Crystal & Space group & Case & Functional & Remark & Result \\
\hline
MgPbSnSe$_3$ & P3m1 & - & PET-MAD-S 1.6 (machine-learned potential) & - & lowest optical phonon at the zone centre (negative if imaginary) 48.17 cm⁻¹ \\
Li$_4$NiSi$_2$O$_7$ & P1 & - & r2SCAN+U & - & electrons per atom (filled shells, Ni 3d) 8.2; band centre from the valence band top (filled shells, Ni 3d) -2.54 eV; electrons per atom (filled shells, Si 3p) 0.9; band centre from the valence band top (filled shells, Si 3p) -4.11 eV; electrons per atom (filled shells, O 2p) 5.2; band centre from the valence band top (filled shells, O 2p) -2.50 eV \\
AuNbN$_2$ & R$\bar{3}$m & - & r2SCAN & - & bulk modulus 210 GPa \\
LuNb0.9Ta0.1O4 & C2/c & random alloy & HSE06 & - & calculated band gap 5.24 eV \\
BaCaZnF6 & Imma & - & r2SCAN & - & quadrupole coupling size (Ca) 1.86 MHz; highest NQR line (Ca) 0.395 MHz; field gradient Vzz (Zn) 5.14 ×10²¹ V/m²; field gradient's asymmetry (Zn) 0.10; quadrupole coupling size (Zn) 15.2 MHz; highest NQR line (Zn) 4.54 MHz \\
MgGa$_5$ & P$\bar{6}$2m & - & r2SCAN & - & electrons per atom (filled shells, Ga 4s) 1.3; band centre from the Fermi level (filled shells, Ga 4s) -5.32 eV; electrons per atom (filled shells, Ga 4p) 2.0; band centre from the Fermi level (filled shells, Ga 4p) -4.20 eV \\
Sc3Zr3PdTe2 & P-62m & - & r2SCAN & - & reflectance (450 nm) 46 %; reflectance (550 nm) 48 %; reflectance (633 nm) 52 %; reflectance (650 nm) 52 % \\
Na3As-type Na$_3$P & - & - & HSE06 + SOC & - & undoped conductivity over relaxation time (a, 600 K) 0.00022 ×10¹⁸ per Ω m s; undoped conductivity over relaxation time (a, 900 K) 0.013 ×10¹⁸ per Ω m s; undoped conductivity over relaxation time (c, 600 K) 0.00023 ×10¹⁸ per Ω m s; undoped conductivity over relaxation time (c, 900 K) 0.014 ×10¹⁸ per Ω m s \\
VS$_2$ contact to ML ZrS$_2$ & - & - & r2SCAN+rVV10 & - & unrelaxed work of separation 0.265 J/m²; spacing 3.27 Å; work function of the contact 5.68 eV; change of vacuum level on adding the sheet -0.0278 eV \\
La$_6$Al$_2$SiS$_{14}$ & P3 & positive charge carriers (holes) & r2SCAN + SOC & - & Seebeck coefficient at 900 K (doping 1e+18 per cm³) 685 μV/K; Seebeck coefficient at 900 K (doping 1e+19 per cm³) 487 μV/K; Seebeck coefficient at 900 K (doping 1e+20 per cm³) 293 μV/K; Seebeck coefficient at 900 K (doping 1e+21 per cm³) 122 μV/K \\
Ca$_4$MnFeN$_4$ & Cm & - & r2SCAN & not the ground state; doubtful & formation energy -0.88 eV per atom \\
Cu$_6$TaNbS$_8$ & P$\bar{4}$m2 & - & r2SCAN & signs depend on the cell's orientation & piezoelectric stress coefficient (e15) -0.10 C/m²; piezoelectric stress coefficient (e31) -0.10 C/m² \\
K$_2$Zn$_3$F$_8$ & C2/m & - & r2SCAN & - & energy above hull 47 meV/atom; cohesive energy 3.74 eV/atom; density 3.59 g/cm³ \\
InGa & C2/m & - & r2SCAN & - & electrons per atom (filled shells, Ga 4p) 1.9; band centre from the Fermi level (filled shells, Ga 4p) -3.68 eV \\
ilmenite-type MgGeO3 & R-3 & Ge vacancy & r2SCAN with HSE06 band edges & - & unpaired electrons (charge -3) 1; unpaired electrons (charge -4) 0.00 \\
La$_4$Bi$_3$Sb & P2/c & - & r2SCAN+rVV10 & - & nearest neighbours (La–Sb) 3.28 Å; nearest neighbours (La–Bi) 3.30 Å \\
SrIr$_2$GaSi & P4/nmm & - & r2SCAN & - & states at the Fermi level 0.34 per eV per atom \\
LiTlZrF$_6$ & P312 & +1.5% biaxial strain in the (0001) plane & PBEsol & - & lowest optical phonon at the zone centre (negative if imaginary) 47.47 cm⁻¹; mean electronic relative permittivity 2.375; long-wavelength refractive index (mean over directions) 1.541; birefringence (extraordinary less ordinary index) 0.021 \\
V$_2$CrMnSi & P2$_1$2$_1$2$_1$ & - & r2SCAN & - & largest atomic moment 2.73 μB; magnetisation 0.00 T; size of the spin polarisation at Fermi level 0.00 % \\
ZrAuGa & P$\bar{6}$m2 & - & r2SCAN & - & bulk modulus 139 GPa \\
C$_9$H$_{16}$B$_{10}$O & P$\bar{1}$ & - & HSE06 & - & calculated least direct gap 4.77 eV; calculated band gap with spin-orbit coupling 4.76 eV \\
diamond cubic Si & Fd$\bar{3}$m & Zn-Bi pair (Zn$_\text{Si}$–Bi$_\text{Si}$) & r2SCAN & - & transition level above valence band (0/-1) 0.16 eV \\
CuGaP & P6$_3$/mmc & - & r2SCAN+rVV10 & - & formation energy -0.02 eV per atom \\
W$_2$Se$_3$Te & R3m & - & rVV10 & - & volume 22.6 Å³ per atom \\